First-principles data

At the r²SCAN level, Cu2Hf (space group I4/mmm) shows a CIE 1976 lightness of 78, an a* coordinate in CIELAB color space of -2, a CIE 1976 b* coordinate of 7 and a C* value in CIELAB color space of 7.
At the r²SCAN level, CuGa4Y (space group Cmcm) shows a CIE 1976 lightness of 85, an a* coordinate in CIELAB color space of 0.00, a CIE 1976 b* coordinate of 0.00 and a C* value in CIELAB color space of 0.00.
According to r²SCAN, GaRh4SiZn2 (space group P4/mmm) has a CIE 1976 lightness of 76, an a* coordinate in CIELAB color space of 0.00, a CIE 1976 b* coordinate of 0.00 and a C* value in CIELAB color space of 0.00.
According to r²SCAN, CSrZn (space group C2/m) has a CIE 1976 lightness of 79, an a* coordinate in CIELAB color space of -3, a CIE 1976 b* coordinate of 9 and a C* value in CIELAB color space of 9.
According to r²SCAN, HfInMgZr (space group P4/nmm) has a CIE 1976 lightness of 82, an a* coordinate in CIELAB color space of -1, a CIE 1976 b* coordinate of 2 and a C* value in CIELAB color space of 3.
According to r²SCAN, Ni6Ti2Zr (space group P-1) has a CIE 1976 lightness of 77, an a* coordinate in CIELAB color space of 0.00, a CIE 1976 b* coordinate of -8 and a C* value in CIELAB color space of 8.
According to r²SCAN, AgCu4Sr (space group Cmmm) has a CIE 1976 lightness of 83, an a* coordinate in CIELAB color space of 4, a CIE 1976 b* coordinate of 7 and a C* value in CIELAB color space of 8.
At the r²SCAN level, GaZr4N3 (space group P63/mmc) shows a CIE 1976 lightness of 85, an a* coordinate in CIELAB color space of -4, a CIE 1976 b* coordinate of 6 and a C* value in CIELAB color space of 7.